Calculated properties

crystal  symmetry  method  result
SrIrNiBiSb  P4/nmm  PET-OMat-S (machine-learned potential)  cell volume 224.1 Å³; number of atoms in the cell 10; volume per atom 22.41 Å³
ordered Hg0.5Zn0.5Se  R3m  PBEsol+D3(BJ)  cell volume (hexagonal axes, 12 atoms) 296.0 Å³
LuB6  Pm-3m  PBE  cell volume 67.80 Å³; number of formula units Z 1
KMn3N  P4/mmm  r2SCAN  cell volume 81.25 Å³; number of atoms in the cell 5
La4AsS3  I4/mmm  r2SCAN+rVV10  cell volume (16 atoms) 420.8 Å³
Au2ZnSiO4  I-4  PBEsol  cell volume (Z = 2) 207.4 Å³
Ba2Li6In  P-3m1  HISS  cell volume 266.2 Å³; number of atoms in the cell 9
Mg6As2BiSb  C2  SevenNet-l3i5 (machine-learned potential)  cell volume 548.2 Å³; number of formula units Z 2; volume per atom 27.41 Å³